Computed values

When HfAu2 in I4/mmm is calculated with SevenNet-l3i5 (machine-learned potential), the unit cell volume (Z = 2) is 112.9 Å³.